KTl2VF6 (P21/c) by HSE06 => maximum magnitude of the atomic-sphere moment μ(V) 1.54 μB
Bi6AtO12 (R-3, #148) by HSE06 => maximum magnitude of the atomic-sphere moment μ(O) 0.13 μB
V3Sr2O8 (C2/m, #12) by HSE06 => maximum magnitude of the atomic-sphere moment μ(V) 0.80 μB
PtNiBi2O8 (P2/m, #10) by HSE06 => maximum magnitude of the atomic-sphere moment μ(Ni) 1.68 μB
MnCs4SbCl12 (P4/mmm, #123) by HSE06 => maximum magnitude of the atomic-sphere moment μ(Mn) 3.75 μB
LaCeBr6 (P-6) by HSE06 => maximum magnitude of the atomic-sphere moment μ(Ce) 0.99 μB